DFT results

InGeAsS (#156), wavelength: 580, thickness: 500, diameter: 5, bias: 0, gap: HSE06, bands: semilocal, shift: 0.1 by HSE06, with r2SCAN's spin-orbit correction and a shift set by hand (remark: with an input set by hand) -> theoretical bandgap of the photodiode absorber 1.22 eV